Calculated properties

compound  space group  case  theory  computed Eg [eV]
tetragonal Mn4Pt3Ni  P4/mmm  with the lattice vectors of Mn4Co3Ni  r2SCAN meta-GGA  0.00